DFT results

EuCdGeSe4 (space group Ama2) | DFT-LDA | cell volume V (28 atoms): 700.0 Å³
NiTi austenite | r2SCAN meta-GGA | cell volume V: 26.71 Å³ | number of atoms in the cell: 2
MgCdZn2O4 (space group Amm2, No. 38) | MACE-MPA-0 (machine-learned potential) | cell volume V: 225.1 Å³ | number of formula units Z: 2 | volume per atom: 14.07 Å³
CuPt-ordered InGaSb2 | HSEsol | unit cell volume (hexagonal axes): 371.8 Å³ | number of formula units Z: 3
K2(N3)Br (space group P4/mbm) | r2SCAN meta-GGA | cell volume V: 257.2 Å³ | number of atoms in the cell: 12
RhPd3As2 (space group Ibam, No. 72) | r2SCAN meta-GGA | cell volume V: 380.2 Å³ | number of formula units Z: 4
Pb3SnTi2O9 (space group P4mm, No. 99) | HSE06 hybrid DFT | conventional cell volume (Z = 1): 208.0 Å³
ordered Li0.5Na0.5PbCl3 (space group R3, No. 146) | DFT (PBEsol) | volume of the unit cell (hexagonal axes, 30 atoms): 783.5 Å³